First-principles data

Compound, Space group, Functional, Result
Hf9Pd8Sn7, F-43m, r2SCAN, conventional cell volume (Z = 4) 2049 Å³
ordered NiSi0.25Ge0.75, Pm, r2SCAN, unit cell volume (8 atoms) 103.5 Å³
CdZnSeTe, P3m1, PBEsol, cell volume (8 atoms) 224.5 Å³
MnSb4O12, P1, r2SCAN+U, volume of the conventional unit cell (17 atoms) 200.6 Å³